DFT results

Task: estimate the r2SCAN+U result for trigonal Na3Zn2NiF9 [P-3m1, No. 164].
Answer: ab-plane hole mass 1.2 m0 and hole effective mass along c 1.2 m0

Q: What does DFT-r2SCAN give for orthorhombic LaCu3Ga2 [Cmmm, No. 65]?
A: The Fermi-level density of states is 0.39 per eV per atom.

Task: estimate the DFT-r2SCAN result for orthorhombic TlAlSiO4 [Pnma, No. 62].
Answer: Fröhlich coupling constant α for electrons 4.32, electron polaron binding energy 142 meV, electron polaron mass 1.5 m0 and mean polar LO phonon energy 31 meV

Q: What does DFT-r2SCAN give for orthorhombic SrCaRh4Sn4 [Cmmm, No. 65] ([001] axis strained uniaxially by +1.5%)?
A: The longest center-to-vertex distance in the Sn coordination polyhedron is 2.941 Å and the mean transverse normal strain is -0.411 %.

Q: What does r2SCAN+rVV10 give for monoclinic CsRbGeOSeS [C2/m, No. 12]?
A: The main component Vzz of the EFG tensor at Cs is 8.62 ×10²¹ V/m², the Cs quadrupolar asymmetry parameter ηQ is 0.64, the Cs quadrupolar coupling magnitude is 0.715 MHz, the Cs NQR frequency ν_NQR (highest line) is 0.147 MHz, the main component Vzz of the EFG tensor at Rb is 3.60 ×10²¹ V/m² and the Rb quadrupolar asymmetry parameter ηQ is 0.01.

Q: What does DFT-r2SCAN give for rhombohedral Ca2PI [R-3m, No. 166]?
A: The theoretical density is 3.33 g/cc, the energy above the convex hull of competing phases is -61 meV per atom and the cohesive energy is 3.85 eV per atom.

Task: estimate the HSE06 with spin–orbit coupling result for hole transport in tetragonal Ca3Al2O6 (tricalcium aluminate) [I4/mmm, No. 139].
Answer: 900 K Seebeck coefficient when doped to 1e+18 carriers per cubic centimeter 666 μV K⁻¹, 900 K Seebeck coefficient when doped to 1e+19 carriers per cubic centimeter 468 μV K⁻¹, 900 K Seebeck coefficient when doped to 1e+20 carriers per cubic centimeter 273 μV K⁻¹ and 900 K Seebeck coefficient when doped to 1e+21 carriers per cubic centimeter 111 μV K⁻¹

Task: estimate the r2SCAN+rVV10 with HSE06 band edges result for Li(Mg) in tetragonal MgZnSe2 [P-4m2, No. 115].
Answer: (-/0) acceptor level above the valence band 0.61 eV and (-/0) acceptor level below the conduction band 2.33 eV